Calculated properties

tetragonal AsKNa2O4 (space group I-42m)
functional: r²SCAN
electron effective mass for density of states calculations: 0.46 m_0
effective density of states in the conduction band at 300 K: 7.9e+18 cm^-3
splitting between the lowest and second-lowest conduction bands: 3.81 eV
mh*: 7.9 m_0
mdh*: 17 m_0
effective density of states for holes at T = 300 K: 1.7e+21 cm^-3

LiZnP (space group F-43m)
functional: r²SCAN
electron effective mass for density of states calculations: 0.73 m_0
effective density of states in the conduction band at 300 K: 1.6e+19 cm^-3
splitting between the lowest and second-lowest conduction bands: 1.12 eV
mh*: 0.38 m_0
mdh*: 1.4 m_0
effective density of states for holes at T = 300 K: 4e+19 cm^-3

orthorhombic AlInO4Zn (space group Cmcm)
functional: r²SCAN
electron effective mass for density of states calculations: 0.29 m_0
effective density of states in the conduction band at 300 K: 3.8e+18 cm^-3
splitting between the lowest and second-lowest conduction bands: 3.45 eV
mh*: 1.9 m_0
mdh*: 2.5 m_0
effective density of states for holes at T = 300 K: 1e+20 cm^-3

rhombohedral CdIMg2O6 (space group R3)
functional: r²SCAN
electron effective mass for density of states calculations: 1.0 m_0
effective density of states in the conduction band at 300 K: 2.6e+19 cm^-3
energy of the next same-spin conduction band above the lowest conduction band: 2.80 eV
mh*: 8.5 m_0
mdh*: 17 m_0
effective density of states for holes at T = 300 K: 1.8e+21 cm^-3

orthorhombic Cs5P3Si (space group Pnma)
functional: r2SCAN+rVV10
electron effective mass for density of states calculations: 2.6 m_0
effective density of states in the conduction band at 300 K: 1e+20 cm^-3
splitting between the lowest and second-lowest conduction bands: 0.00 eV
mh*: 2.9 m_0
mdh*: 4.0 m_0
effective density of states for holes at T = 300 K: 2e+20 cm^-3

tetragonal MgCN2 (magnesium carbodiimide) (space group I-42d)
functional: r²SCAN
electron effective mass for density of states calculations: 0.72 m_0
effective density of states in the conduction band at 300 K: 1.5e+19 cm^-3
splitting between the lowest and second-lowest conduction bands: 1.25 eV
mh*: 4.0 m_0
mdh*: 11 m_0
effective density of states for holes at T = 300 K: 9.3e+20 cm^-3

rhombohedral AgAsNi2O6 (space group R3)
functional: r2SCAN+U
electron effective mass for density of states calculations: 18 m_0
effective density of states in the conduction band at 300 K: 1.9e+21 cm^-3
energy of the next same-spin conduction band above the lowest conduction band: 0.16 eV
mh*: 8.6 m_0
mdh*: 15 m_0
effective density of states for holes at T = 300 K: 1.4e+21 cm^-3

SrNi2Sn2O7 (space group I4/mmm)
functional: r2SCAN+U
electron effective mass for density of states calculations: 0.31 m_0
effective density of states in the conduction band at 300 K: 4.3e+18 cm^-3
energy of the next same-spin conduction band above the lowest conduction band: 1.56 eV
mh*: 1.9 m_0
mdh*: 3.8 m_0
effective density of states for holes at T = 300 K: 1.8e+20 cm^-3

RbAuSiS3 (space group C2/m)
functional: r2SCAN+rVV10
electron effective mass for density of states calculations: 0.56 m_0
effective density of states in the conduction band at 300 K: 1.1e+19 cm^-3
splitting between the lowest and second-lowest conduction bands: 0.73 eV
mh*: 1.0 m_0
mdh*: 1.0 m_0
effective density of states for holes at T = 300 K: 2.5e+19 cm^-3

orthorhombic AsMnNaO4 (space group Pnma)
functional: r2SCAN+U
electron effective mass for density of states calculations: 0.43 m_0
effective density of states in the conduction band at 300 K: 7.1e+18 cm^-3
energy of the next same-spin conduction band above the lowest conduction band: 1.26 eV
mh*: 7.0 m_0
mdh*: 9.5 m_0
effective density of states for holes at T = 300 K: 7.4e+20 cm^-3

SrCrSeO6 (space group C2)
functional: r²SCAN
electron effective mass for density of states calculations: 16 m_0
effective density of states in the conduction band at 300 K: 1.6e+21 cm^-3
energy of the next same-spin conduction band above the lowest conduction band: 1.04 eV
mh*: 9.2 m_0
mdh*: 11 m_0
effective density of states for holes at T = 300 K: 8.6e+20 cm^-3

monoclinic Br4Cl2HfK2 (space group C2/m)
functional: r2SCAN+rVV10
electron effective mass for density of states calculations: 3.8 m_0
effective density of states in the conduction band at 300 K: 1.9e+20 cm^-3
splitting between the lowest and second-lowest conduction bands: 0.15 eV
mh*: 1.4 m_0
mdh*: 2.9 m_0
effective density of states for holes at T = 300 K: 1.2e+20 cm^-3